Within rev-vdW-DF2, Mo2O2ICl7 (space group P1) (-0.75% biaxial strain in the (100) plane) is found to have an E(ε) − E(0) of 0.649 meV per atom and an average in-plane stress (tensile positive) of -0.390 GPa. the Ni-Al compound Ni7Al (space group No. 139) (-1.5% (100) biaxial strain) was studied in DFT-HSE06 (remark: doubtful), where its E(ε) − E(0) equals 2.877 meV per atom and its average in-plane stress (tensile positive) equals -3.924 GPa. Cu3CS4 (space group No. 121) (-0.5% uniaxial strain parallel to [001]) was studied in DFT-HSE06, where its E(ε) − E(0) equals 0.058 meV per atom and its uniaxial stress (tension positive) equals -0.348 GPa. Within MACE-MPA-0+D3(BJ) (machine-learned potential), spinel Mg2SiO4 (-2.4% (001) biaxial strain) is found to have an E(ε) − E(0) of 12.87 meV per atom and an average in-plane stress (tensile positive) of -9.520 GPa.